First-principles data

tetragonal RbPdAuCl4 in P4/mmm by r2SCAN meta-GGA => net magnetic moment 0.00 μB/formula unit
Ho9Ti6TaO28 in R-3m by r2SCAN meta-GGA (remark: 4f moments left out) => net magnetic moment 0.00 μB/formula unit